DFT results

Task: estimate the r²SCAN result for Rb3(O2)2F (Immm, No. 71).
Answer: E_hull 27 meV/atom, energy of cohesion 3.20 eV per atom and ρ_calc 3.40 g/cm3

Task: estimate the r²SCAN result for FrNbF6 (P4_2/mcm, No. 132).
Answer: E_hull 0.0 meV/atom, ρ_calc 4.08 g/cm3 and formation energy with SOC -3.388 eV per atom